Computed values

## orthorhombic S2Ta3 (Aem2, #39)
r2SCAN meta-GGA results
unit cell volume (Z = 8): 733.2 Å³

## tetragonal CsInSe2 (I-4m2, #119)
r2SCAN+rVV10 results
unit cell volume: 259.4 Å³
number of formula units Z: 2

## orthorhombic Co4Fe3Pd4Pt (Pmm2, #25)
SevenNet-0 (machine-learned potential) results
unit cell volume (12 atoms): 158.7 Å³

## orthorhombic Ca3Ge2La (Pmc21, #26)
PET-MAD-S 1.6 (machine-learned potential) results
unit cell volume: 339.2 Å³
number of formula units Z: 2
volume per atom: 28.27 Å³

## orthorhombic As3Ba3NbO (Pnma, #62)
r2SCAN meta-GGA results
unit cell volume (Z = 4): 1038 Å³

## orthorhombic ordered In0.2Al0.8As0.6P0.4 (Imm2, #44)
GGA-PBEsol results
unit cell volume: 456.7 Å³
number of atoms in the cell: 20
volume per atom: 22.83 Å³

## rhombohedral CuHfInO6Ti (R3, #146)
GGA-PBE results
unit cell volume (hexagonal axes): 363.9 Å³
number of formula units Z: 3

## orthorhombic Te2Tl2Zn (Ibam, #72)
r2SCAN+rVV10 results
unit cell volume (Z = 4): 658.4 Å³

## rhombohedral barium aluminum niobate (Ba2AlNbO6) (R-3m, #166)
r2SCAN meta-GGA results
unit cell volume (hexagonal axes): 806.4 Å³
number of formula units Z: 6
volume per atom: 13.44 Å³

## Al2Ti2O7 (C2/c)
PET-OMAD-S (machine-learned potential) results
unit cell volume: 520.0 Å³
number of formula units Z: 4
volume per atom: 11.82 Å³

## monoclinic B3N2P (Cm, #8)
GFN1-xTB (tight binding) results
unit cell volume (24 atoms): 187.8 Å³

## CoPt2Fe (P4/mmm)
GGA-PBEsol results
unit cell volume: 52.70 Å³
number of atoms in the cell: 4
volume per atom: 13.18 Å³

## cubic scandium aluminate (ScAlO3) (Pm-3m, #221)
GGA-PBEsol results
unit cell volume: 47.40 Å³
number of atoms in the cell: 5

## moissanite-6H (silicon carbide)
GFN1-xTB (tight binding) results
unit cell volume: 135.4 Å³
number of atoms in the cell: 12

## monoclinic F12Sb3Y (Cm, #8)
r2SCAN+D3 results
unit cell volume (Z = 2): 472.3 Å³
volume per atom: 14.76 Å³

## CuAl2-type NiZr2
GGA-PBEsol results
unit cell volume (Z = 4): 212.3 Å³
volume per atom: 17.69 Å³

## BiAlCrO6 (P42nm)
r2SCAN meta-GGA results
unit cell volume: 190.1 Å³
number of formula units Z: 2
volume per atom: 10.56 Å³

## trigonal ordered K0.5Li0.5MgSb (P-3m1, #164)
HSEsol results
unit cell volume: 164.7 Å³
number of atoms in the cell: 6
volume per atom: 27.45 Å³

## cubic LiMg3Rh2 (Fd-3m, #227)
r2SCAN meta-GGA results
unit cell volume: 1559 Å³
number of formula units Z: 16
volume per atom: 16.24 Å³

## monoclinic ordered Ga0.25Al0.75P0.5As0.5 (C2, #5)
GGA-PBEsol results
unit cell volume (32 atoms): 690.7 Å³

## monoclinic Cu2H4KRb (C2, #5)
r2SCAN meta-GGA results
unit cell volume: 266.2 Å³
number of formula units Z: 2

## trigonal CF2O3S2 (P3121, #152)
r2SCAN+D3(BJ) results
unit cell volume: 320.9 Å³
number of atoms in the cell: 24

## monoclinic HgTe3Zn2 (Cc, #9)
Stillinger-Weber (force field) results
unit cell volume (24 atoms): 721.1 Å³

## HfSi (Cmcm)
SOGGA results
unit cell volume (8 atoms): 132.1 Å³
volume per atom: 16.52 Å³

## Ti3S5Te (P31m)
vdW-DF-cx results
unit cell volume: 183.8 Å³
number of atoms in the cell: 9

## orthorhombic Ca2Ge2Ni3 (Pmma, #51)
r2SCAN meta-GGA results
unit cell volume (14 atoms): 249.3 Å³

## Ag3InO6 (R-3m)
r2SCAN meta-GGA results
unit cell volume (hexagonal axes, Z = 3): 461.4 Å³

## orthorhombic SbZr (Cmcm, #63)
vdW-DF3-opt2 results
unit cell volume: 560.4 Å³
number of formula units Z: 12

## hexagonal lanthanum fluorosulfide (LaSF) (P-6m2, #187)
DFT-LDA results
unit cell volume: 56.24 Å³
number of atoms in the cell: 3
volume per atom: 18.75 Å³

## LiPN2 (I-42d)
r2SCAN+rVV10 results
unit cell volume: 147.5 Å³
number of atoms in the cell: 16

## Y3SnSb4 (Pm-3m)
DFT-LDA results
unit cell volume (8 atoms): 225.6 Å³

## monoclinic Br2I4NbRb2 (C2/m, #12)
r2SCAN meta-GGA results
unit cell volume (Z = 2): 707.3 Å³
volume per atom: 39.30 Å³